Simulation summary

With PBEsol, we obtain for Ti5Co3Al2 (P4/mmm) (remark: doubtful: it relaxed to a cell whose proportions differ from the given one's by over 8%) a cell volume V of 139.9 Å³ and a number of formula units Z of 1.
Calculations on tetragonal HfNiAl5 (P4/mmm) with r2SCAN yield a volume of the conventional unit cell of 111.4 Å³ and a number of formula units Z of 1.
With r2SCAN, we obtain for orthorhombic Si2BAs (Pna21) a unit cell volume (16 atoms) of 259.0 Å³.
With r2SCAN, we obtain for orthorhombic CuFe2Se3 (Pnma) a unit cell volume of 513.8 Å³ and a number of formula units Z of 4.
Calculations on monoclinic NbVNi4 (C2/m) with r2SCAN yield a unit-cell volume of 144.0 Å³, a number of atoms in the cell of 12 and a volume per atom of 12.00 Å³.
With r2SCAN, we obtain for Sn4GeSi3 (P-43m) a cell volume V of 220.7 Å³ and a number of formula units Z of 1.
With r2SCAN+rVV10, we obtain for triclinic C7H5Cl5OTi (P-1) a volume of the unit cell of 571.1 Å³ and a number of formula units Z of 2.
Calculations on rhombohedral HfCu3Se3S (R3m) with AM05 yield a volume of the conventional unit cell (hexagonal axes, 24 atoms) of 529.1 Å³.
With AM05, we obtain for Rb2NaCaF6 (Fm-3m) a cell volume V (40 atoms) of 720.8 Å³.
Calculations on orthorhombic PrPd2Hg4Tl3 (Amm2) with r2SCAN+rVV10 yield a cell volume (Z = 2) of 456.0 Å³.
With LDA, we obtain for cubic TiNiCuAl (F-43m) a unit cell volume (16 atoms) of 197.4 Å³.
Calculations on Rh (Im-3m) with PET-OMat-S (machine-learned potential) yield a unit cell volume of 28.93 Å³ and a number of atoms in the cell of 2.
With PBEsol, we obtain for ScNbO4 (P-4m2) a cell volume V (6 atoms) of 62.44 Å³.
Calculations on tetragonal V2Ir3In (P4/mmm) with r2SCAN yield a unit cell volume of 88.14 Å³, a number of formula units Z of 1 and a volume per atom of 14.69 Å³.
Calculations on orthorhombic K3Na2SiP3 (Cmce) with LAK yield a cell volume V (Z = 8) of 1824 Å³.
Calculations on trigonal SbAlNAs (P3m1) with PET-OMat-S (machine-learned potential) yield a conventional cell volume of 83.58 Å³, a number of formula units Z of 1 and a volume per atom of 20.90 Å³.